Q: What does r²SCAN+rVV10 give for HfSiAs (space group #129)?
A: The current spin polarization (I$_{maj}$ − I$_{min}$)/(I$_{maj}$ + I$_{min}$) is 0.00 %, the root-mean-square band velocity at E$_F$ is 8.15 10⁵ m/s, the smallest principal plasma frequency is 2.70 eV, the ρλ figure of merit is 14.9 10⁻¹⁶ Ω m², the best-axis resistivity scaling figure of merit ρ$_0$ × λ is 11.1 10⁻¹⁶ Ω m² and the ρλ along the worst axis is 48.9 10⁻¹⁶ Ω m².

Task: estimate the r2SCAN result for NbCo$_6$Al$_5$ (space group #65).
Answer: current spin polarization (I$_{maj}$ − I$_{min}$)/(I$_{maj}$ + I$_{min}$) 0.00 %, smallest principal plasma frequency 1.53 eV, maximum plasma frequency over all directions 4.55 eV, ρλ figure of merit 16.9 10⁻¹⁶ Ω m², best-axis resistivity scaling figure of merit ρ$_0$ × λ 11.8 10⁻¹⁶ Ω m² and ρλ along the worst axis 79.5 10⁻¹⁶ Ω m²

Q: What does r²SCAN+rVV10 give for Zr2Co2Zn (space group Immm)?
A: The current spin polarization (I$_{maj}$ − I$_{min}$)/(I$_{maj}$ + I$_{min}$) is 0.00 %, the root-mean-square band velocity at E$_F$ is 3.27 10⁵ m/s, the smallest principal plasma frequency is 2.33 eV, the ρλ figure of merit is 17.7 10⁻¹⁶ Ω m², the best-axis resistivity scaling figure of merit ρ$_0$ × λ is 12.7 10⁻¹⁶ Ω m² and the ρλ along the worst axis is 27.9 10⁻¹⁶ Ω m².

Q: What does r2SCAN give for Y$_4$ZnSi$_3$ (space group #25)?
A: The current spin polarization (I$_{maj}$ − I$_{min}$)/(I$_{maj}$ + I$_{min}$) is 54 %, the smallest principal plasma frequency is 1.69 eV, the maximum plasma frequency over all directions is 3.75 eV, the ρλ figure of merit is 27.1 10⁻¹⁶ Ω m², the best-axis resistivity scaling figure of merit ρ$_0$ × λ is 13.5 10⁻¹⁶ Ω m² and the ρλ along the worst axis is 68.2 10⁻¹⁶ Ω m².